| compound | space group | system | method | result |
|---|---|---|---|---|
| Cu3La4MoO12(100) surface | #11 | top layer 4 O, then 2 Cu | r²SCAN | outward relaxation of surface O atoms relative to the slab center -0.17 Å |
| AlCuSc2(110) surface | #123 | top layer AlCuSc2, then AlCuSc2 | r²SCAN | outward relaxation of surface Sc atoms relative to the slab center 0.06 Å; outward relaxation of surface Cu atoms relative to the slab center -0.25 Å; outward relaxation of surface Al atoms relative to the slab center -0.05 Å |
| barium antimonate (BaSb2O6) | #162 | (10-11) surface, top layer 2 O, then Sb | r²SCAN | outward relaxation of surface O atoms relative to the slab center -0.06 Å |
| YZnPO | R-3m | (0001) surface, ending in Zn over P | r²SCAN | outward relaxation of surface Zn atoms relative to the slab center -0.25 Å |
| La2PtAl6Si4 | R-3m | (10-14) surface, ending in Si over LaAl2 | r²SCAN | outward relaxation of surface Si atoms relative to the slab center -0.13 Å |
| CNTa2(100) surface | #123 | top layer half a plane of TaC, then TaN | r²SCAN | outward relaxation of surface Ta atoms relative to the slab center -0.32 Å; outward relaxation of surface C atoms relative to the slab center -0.01 Å |
| NASICON-type Mo2O12P3Sr(10-14) surface | - | top layer O, then O and Mo | r²SCAN | outward relaxation of surface O atoms relative to the slab center -0.31 Å |
| GdZnAsO | P4/nmm | (101) surface, ending in As over ZnO | r²SCAN | outward relaxation of surface As atoms relative to the slab center 0.10 Å |
| Ba2CrCu2F12(001) surface | #2 | top layer F, then F | r²SCAN | outward relaxation of surface F atoms relative to the slab center -0.20 Å |
| montroydite (mercury(II) oxide) | - | (021) surface, top layer O, then 2 Hg | r²SCAN+rVV10 | outward relaxation of surface O atoms relative to the slab center -0.13 Å |
| SrCeI4 | C2/c | (010) surface, ending in 2 I over Sr | r²SCAN | outward relaxation of surface I atoms relative to the slab center -0.03 Å |
| AgCoF5(001) surface | #15 | top layer half a plane of F, then F and F | r²SCAN+U | outward relaxation of surface F atoms relative to the slab center -0.16 Å |